First-principles data

At the r²SCAN level, ZrW5Mo6 in Immm shows a unit cell volume (Z = 2) of 386.9 Å³. At the r²SCAN level, Zn4Ga6O12S in I-43m shows a unit cell volume of 646.8 Å³ and a number of atoms in the cell of 46. At the GGA-PBEsol level, HfGeO4 (hafnium germanate) in Cmmm shows a unit cell volume of 131.1 Å³ and a number of formula units Z of 2. According to optB88-vdW, La2Fe2O3S2 in I4/mmm has a unit cell volume of 288.8 Å³, a number of atoms in the cell of 18 and a volume per atom of 16.04 Å³. At the MACE-MPA-0 (machine-learned potential) level, BaScPd2Sb2 in P-3m1 shows a unit cell volume of 150.5 Å³, a number of formula units Z of 1 and a volume per atom of 25.09 Å³. At the r²SCAN level, Nd3Si6N11 in P21/c shows a unit cell volume of 489.2 Å³ and a number of formula units Z of 2. At the PET-OMat-S (machine-learned potential) level, Li2BiNbO6 in R-3 shows a unit cell volume (hexagonal axes) of 352.0 Å³ and a number of atoms in the cell of 30. At the WC level, BaTaNO2 in P4mm shows a unit cell volume of 70.02 Å³ and a number of formula units Z of 1.